Computed values

## NaCoNiAs2 (space group I-4m2)
DFT (r2SCAN) results
computed energy gap: 0.00 eV

## ordered Mn₂Ga₀.₅Al₂.₅(010) surface (space group C2/m, No. 12), 7.9 Å thick film
PBEsol+DMFT results
computed energy gap: 0.00 eV

## antiperovskite Sr₃GeO(100) surface (space group Pnma, No. 62), 3.5 Å thick film
HISS+SOC results
computed energy gap: 0.33 eV

## Y3CmV4O16 (space group C222)
DFT (r2SCAN) results
computed energy gap: 2.54 eV

## CrO₂Cl₂ (space group P2₁, No. 4), at p = 0.5 GPa
r²SCAN+D3(BJ) results
computed energy gap: 2.21 eV

## ordered PbS₀.₇₅Se₀.₂₅ (space group Pmmn, No. 59)
hybrid DFT (HSE06) results
computed energy gap: 0.86 eV

## AlIn₅P₄Sb₂ (space group P3m1, No. 156), +0.75% [1-100] uniaxial strain
DFT (r2SCAN) results
computed energy gap: 0.00 eV

## PbCoS₂O₈ (space group C2/m, No. 12)
hybrid DFT (HSE06) results
computed energy gap: 4.80 eV

## NbCo2Ni (space group R-3m), (0001) surface, 12.3 Å film
vdW-DF2 results
computed energy gap: 0.00 eV

## Cu4SnO5 (space group I4/m)
DFT (r2SCAN) results
computed energy gap: 0.00 eV

## BaInSn (space group P3m1)
DFT (r2SCAN) results
computed energy gap: 0.00 eV

## InGa3P3Sb (space group P3m1), -1.6% biaxial strain in the (11-20) plane
HSEsol+SOC results
remark: doubtful: so small a gap may close between the k-points
computed energy gap: 0.08 eV

## Ag₆Si₂O₇ (space group P2/c, No. 13), +3% [010] uniaxial strain, lateral dimensions fixed
DFT-PBEsol results
computed energy gap: 0.22 eV

## Mn6SSe4Te (space group P3m1)
DFT-PBEsol results
computed energy gap: 0.00 eV

## Sn₂CdMgP₄ (space group I-4, No. 82)
hybrid DFT (HSE06) results
computed energy gap: 1.72 eV

## GaNi₄Fe₃ (space group Fmmm, No. 69)
hybrid DFT (HSE06) results
computed energy gap: 0.00 eV

## La2Y3PdPt (space group P-1), +1.5% biaxial strain in the (001) plane, other dimensions held
DFT (r2SCAN) results
computed energy gap: 0.00 eV

## Tm3O4Cl (space group Cmcm)
DFT (r2SCAN) results
remark: 4f levels left out
computed energy gap: 4.86 eV

## brucite (MgO₂H₂)
r²SCAN+rVV10 results
computed energy gap: 5.25 eV

## Fe₂MnGe₂ (space group Pmma, No. 51)
DFT (r2SCAN) results
computed energy gap: 0.00 eV

## blue gold (In₂Au), shear strain of +1.8% between the [001] and [110] directions
HISS results
computed energy gap: 0.00 eV
experimental value: unstrained In2Au (Fm-3m): band gap = 0 eV (a metal, no gap)

## GaScAg₂Se₄ (space group I-4, No. 82)
hybrid DFT (HSE06) results
computed energy gap: 2.46 eV

## RbTl₃Te₂O₆ (space group P321, No. 150)
hybrid DFT (HSE06) results
computed energy gap: 3.60 eV

## CuWNi₂ (space group P4/mmm, No. 123)
HSE03 results
computed energy gap: 0.00 eV

## L12 Pd₃V, +3% [001] uniaxial strain
BEEF-vdW results
computed energy gap: 0.00 eV

## Mg₄Bi₂O₉ (space group P-3c1, No. 165)
hybrid DFT (HSE06) results
computed energy gap: 2.85 eV

## rock-salt LaTe (space group Fm-3m)
r²SCAN+rVV10 results
computed energy gap: 0.00 eV
experimental value: band gap = 0 eV (NaCl type, a metal, no gap)

## BiSr₄O₇ (space group P2₁, No. 4)
hybrid DFT (HSE06) results
computed energy gap: 2.40 eV

## hexagonal Nb₅Si₃
DFT (r2SCAN) results
computed energy gap: 0.00 eV
experimental value: Nb5Si3 (I4/mcm): band gap = 0 eV (metallic, no gap)

## Ti2MoWAg6Al6 (space group Fmmm)
DFT (r2SCAN) results
computed energy gap: 0.00 eV

## Pt₂LaSrP₂ (space group P-3m1, No. 164), biaxial ε∥ = -1%, (0001) plane
hybrid DFT (HSE06) results
computed energy gap: 0.00 eV

## IrRuFeV (space group Pmmm, No. 47)
DFT (r2SCAN) results
computed energy gap: 0.00 eV